Calculations on Rb3SnS3 in C2/m, No. 12 with r²SCAN+rVV10 yield a formation energy from the elements of -1.22 eV/atom.
Calculations on Se-site P (P_Se) (site 5 of 6) in ordered Cd0.5Zn0.5Se0.75Te0.25 in Pm, No. 6 (1 of 12 replaced) with DFT (LDA) (remark: doubtful: the moment doesn't fit the electron count, so bands are partly filled on this k-mesh) yield a total spin moment ms of the cell of 0.538 μB and a largest local magnetic moment (spin contribution) of 0.223 μB.
Calculations on La3AlO6 in Cmc2_1, No. 36 with DFT (r2SCAN) yield a rigidity modulus of 49.1 GPa, a Young's modulus of 130 GPa, a Poisson ratio (ν) of 0.33, a volumetric mass density of 5.76 g/cm³, a bulk modulus under hydrostatic loading of 124 GPa and a universal anisotropy of 0.25.
Calculations on LiClO4·3H2O in P63mc with r²SCAN+rVV10 yield a H 1s PDOS per atom integrated over occupied states of 0.4, an occupied H 1s band centre relative to the VBM of -6.18 eV, a Cl 3p PDOS per atom integrated over occupied states of 1.4, an occupied Cl 3p band centre relative to the VBM of -7.18 eV, an O 2p PDOS per atom integrated over occupied states of 4.9 and an occupied O 2p band centre relative to the VBM of -2.78 eV.
With HSE06 + spin-orbit coupling, we obtain for p-type carriers in Y3ScS6 in P2_1/m, No. 11 a Seebeck coefficient (1e+18 cm⁻³ doping, 300 K) of 492 uV/K, a Seebeck coefficient (1e+19 cm⁻³ doping, 300 K) of 296 uV/K and a Seebeck coefficient (1e+20 cm⁻³ doping, 300 K) of 118 uV/K.
Calculations on Mn2CoInN in P4/mmm with DFT (r2SCAN) yield a computed energy gap of 0.00 eV.
With r²SCAN+U, we obtain for WSi2O6 in C2/c, No. 15 a pressure derivative of the highest mode frequency of 5.6 cm-1/GPa, a γi of the highest-frequency mode of 0.55, a lowest Grüneisen parameter among modes from 50 cm-1 upward of -5.5 and a B0 of 111 GPa.
With r²SCAN+rVV10, we obtain for ordered Ta0.25Nb0.75N in Cm, No. 8 (remark: doubtful) a hole conductivity effective mass (directional harmonic mean) of 0.188 m₀.
Calculations on Sr2Mg15Zn2 in R-3m with DFT (r2SCAN) yield an average volume per atom of 24.7 A^3/atom.
With DFT (r2SCAN), we obtain for Be2B6O11 in P-1, No. 2 a computed energy gap of 7.62 eV.
With DFT (PBEsol), we obtain for Ag3TaTe4 in P-43m an electron band mass of 1.01 m₀.
Calculations on Tl3AgNp2S6 in C2/m, No. 12 with r²SCAN+rVV10 yield an energy above the convex hull of 25 meV atom⁻¹, an energy of cohesion of 4.34 eV/atom, a volumetric mass density of 7.54 g/cm³ and a DFT+SOC formation energy of -1.082 eV/atom.
With DFT (r2SCAN), we obtain for LiCa3Ru2Ga6 in R3m a D(E) averaged from about 0.4 eV below to about 0.4 eV above EF of 0.531 states/eV per atom, a maximum zone-centre phonon frequency ω_max of the modelled cell of 328.7 cm^-1 and an excess enthalpy over a mechanical mixture of R-3m Ca2RuGa3 and R-3m Li2RuGa3 of 8.959 meV atom⁻¹.
With HSE12s, we obtain for FeCd2Ag in P4/mmm, No. 123 a computed energy gap of 0.00 eV.
Calculations on LiTl2PuBr6 in P21/c with r²SCAN+U yield a Br 4p PDOS per atom integrated over occupied states of 5.4 and an occupied Br 4p band centre relative to the VBM of -1.96 eV.
Calculations on Ba3AgBiO6 in R-3c, No. 167 with DFT (r2SCAN) yield an ε∞ of 4.33, an ionic part of the relative permittivity of 12.2, a refractive index of 2.08, a double refraction of 0.099, a below-bandgap Fresnel reflectance of 0.123 and a clamped-ion polarisability of 24.2 Å³ per formula unit.